Simulation summary

[r2SCAN] Be2CaP2 in P-3m1: cell volume = 80.31 Å³, number of formula units Z = 1, volume per atom = 16.06 Å³
[PBEsol+D3] SrB2C2 in I4/mcm: cell volume (20 atoms) = 229.4 Å³
[EAM (force field)] CoMoTa in P3m1: cell volume (3 atoms) = 45.24 Å³, volume per atom = 15.08 Å³
[LDA] GaIn2As3 in I-4m2: cell volume (Z = 2) = 309.3 Å³
[EAM (force field)] L10 NiFe: cell volume = 22.67 Å³, number of formula units Z = 1
[MS-B86bl] NiCo3Al4 in P4/mmm: cell volume = 92.18 Å³, number of atoms in the cell = 8
[r2SCAN] Mn2FeNi in P4/mmm: cell volume (Z = 1) = 51.40 Å³, volume per atom = 12.85 Å³
[PBEsol] Nb5Ge3 in I4/mcm: cell volume = 526.7 Å³, number of atoms in the cell = 32, volume per atom = 16.46 Å³
[PET-OMat-S (machine-learned potential)] CuAl in R-3m: cell volume (hexagonal axes, 6 atoms) = 81.68 Å³, volume per atom = 13.61 Å³
[HSE06] Mg2ZnHgSe2Te2 in Amm2: cell volume = 470.9 Å³, number of formula units Z = 2
[r2SCAN] TiGaTe in I4/mmm: cell volume (Z = 4) = 232.8 Å³, volume per atom = 19.40 Å³
[r2SCAN] B4NP3 in P3m1: cell volume (8 atoms) = 82.32 Å³, volume per atom = 10.29 Å³